Simulation summary

- orthorhombic PtCu3Au2 (Cmmm, no. 65): r2SCAN meta-GGA ⟨q_Bader⟩(Pt) -0.47 e, ⟨q_Bader⟩(Cu) 0.37 e, ⟨q_Bader⟩(Au) -0.33 e
- orthorhombic Zr2Cu3Zn4 (Fmmm, no. 69): r2SCAN meta-GGA ⟨q_Bader⟩(Zr) 1.41 e, ⟨q_Bader⟩(Cu) -0.53 e, ⟨q_Bader⟩(Zn) -0.31 e
- tetragonal Sc2Zr2CBi2 (I4/mmm, no. 139): r2SCAN meta-GGA ⟨q_Bader⟩(Sc) 1.48 e, ⟨q_Bader⟩(Zr) 1.31 e, ⟨q_Bader⟩(C) -2.29 e, ⟨q_Bader⟩(Bi) -1.63 e
- orthorhombic HfTi5Rh6 (Immm, no. 71): r2SCAN meta-GGA ⟨q_Bader⟩(Hf) 1.43 e, ⟨q_Bader⟩(Ti) 1.41 e, ⟨q_Bader⟩(Rh) -1.42 e
- hexagonal RuBr3 (P6_3/mcm, no. 193): r2SCAN+rVV10 ⟨q_Bader⟩(Ru) 0.85 e, ⟨q_Bader⟩(Br) -0.28 e
- triclinic Bi2NiOsO8 (P-1, no. 2): r2SCAN+U ⟨q_Bader⟩(Bi) 2.11 e, ⟨q_Bader⟩(Ni) 1.41 e, ⟨q_Bader⟩(Os) 2.80 e, ⟨q_Bader⟩(O) -1.05 e
- orthorhombic K2PtS2 (Immm, no. 71): r2SCAN meta-GGA ⟨q_Bader⟩(K) 0.80 e, ⟨q_Bader⟩(Pt) 0.06 e, ⟨q_Bader⟩(S) -0.83 e
- tetragonal Y2Pd (I4/mmm, no. 139): r2SCAN meta-GGA ⟨q_Bader⟩(Pd) -2.00 e
- cubic Ni3CrSe4 (P-43m, no. 215): r2SCAN meta-GGA ⟨q_Bader⟩(Ni) 0.35 e, ⟨q_Bader⟩(Cr) 1.02 e, ⟨q_Bader⟩(Se) -0.52 e
- monoclinic Mg17AgAl11 (Cm, no. 8): r2SCAN meta-GGA ⟨q_Bader⟩(Mg) 1.38 e, ⟨q_Bader⟩(Ag) -2.79 e, ⟨q_Bader⟩(Al) -1.87 e
- hexagonal La2Cu2I (P-6m2, no. 187): r2SCAN+rVV10 ⟨q_Bader⟩(La) 1.36 e, ⟨q_Bader⟩(Cu) -0.93 e, ⟨q_Bader⟩(I) -0.86 e
- TlFeI3 (Pnma): r2SCAN+U+rVV10 ⟨q_Bader⟩(Tl) 0.62 e, ⟨q_Bader⟩(Fe) 1.07 e, ⟨q_Bader⟩(I) -0.56 e
- orthorhombic CeMgN2 (Pnma, no. 62): r2SCAN meta-GGA ⟨q_Bader⟩(Ce) 2.00 e, ⟨q_Bader⟩(Mg) 1.68 e, ⟨q_Bader⟩(N) -1.84 e
- rhombohedral YZr6Sn4 (R-3m, no. 166): r2SCAN meta-GGA ⟨q_Bader⟩(Y) 1.61 e, ⟨q_Bader⟩(Zr) 0.79 e, ⟨q_Bader⟩(Sn) -1.58 e
- hexagonal NaNbTe2 (P6_3/mmc, no. 194): r2SCAN+rVV10 ⟨q_Bader⟩(Na) 0.84 e, ⟨q_Bader⟩(Nb) 1.13 e, ⟨q_Bader⟩(Te) -0.98 e
- trigonal YNi3As2 (P-3m1, no. 164): r2SCAN meta-GGA ⟨q_Bader⟩(Y) 1.71 e, ⟨q_Bader⟩(Ni) -0.06 e, ⟨q_Bader⟩(As) -0.77 e
- trigonal Tc8N (P-3m1, no. 164): r2SCAN meta-GGA ⟨q_Bader⟩(Tc) 0.17 e, ⟨q_Bader⟩(N) -1.33 e
- rhombohedral NiMnF6 (R-3, no. 148): r2SCAN+U ⟨q_Bader⟩(Ni) 1.58 e, ⟨q_Bader⟩(Mn) 2.29 e, ⟨q_Bader⟩(F) -0.65 e
- orthorhombic NiCu (Pmmn, no. 59): r2SCAN meta-GGA ⟨q_Bader⟩(Ni) -0.02 e, ⟨q_Bader⟩(Cu) 0.02 e
- tetragonal PdAuZn5 (P4/mmm, no. 123): r2SCAN meta-GGA ⟨q_Bader⟩(Pd) -0.80 e, ⟨q_Bader⟩(Au) -0.88 e, ⟨q_Bader⟩(Zn) 0.34 e
- trigonal Ba7In13 (P-3m1, no. 164): r2SCAN meta-GGA ⟨q_Bader⟩(Ba) 1.12 e, ⟨q_Bader⟩(In) -0.60 e
- InSI (P21/c): r2SCAN+rVV10 ⟨q_Bader⟩(In) 1.31 e, ⟨q_Bader⟩(S) -0.88 e, ⟨q_Bader⟩(I) -0.43 e
- RbBiMnTe3 (P21/m): r2SCAN+rVV10 ⟨q_Bader⟩(Rb) 0.80 e, ⟨q_Bader⟩(Bi) 0.86 e, ⟨q_Bader⟩(Mn) 0.89 e, ⟨q_Bader⟩(Te) -0.85 e
- triclinic V2Se3 (P1, no. 1): r2SCAN meta-GGA ⟨q_Bader⟩(V) 1.37 e, ⟨q_Bader⟩(Se) -0.91 e
- rhombohedral La3Mg7In2 (R-3m, no. 166): r2SCAN meta-GGA ⟨q_Bader⟩(La) 0.98 e, ⟨q_Bader⟩(Mg) 0.30 e, ⟨q_Bader⟩(In) -2.52 e
- monoclinic C8H8Cd2N16 (P2_1/c, no. 14): r2SCAN+rVV10 ⟨q_Bader⟩(Cd) 1.31 e, ⟨q_Bader⟩(C) 1.30 e, ⟨q_Bader⟩(N) -0.95 e, ⟨q_Bader⟩(H) 0.28 e
- rhombohedral CuAsS2 (R-3, no. 148): r2SCAN meta-GGA ⟨q_Bader⟩(Cu) 0.53 e, ⟨q_Bader⟩(As) 0.80 e, ⟨q_Bader⟩(S) -0.66 e
- cubic La4AuAl12 (Im-3m, no. 229): r2SCAN meta-GGA ⟨q_Bader⟩(La) 1.08 e, ⟨q_Bader⟩(Au) -2.41 e, ⟨q_Bader⟩(Al) -0.16 e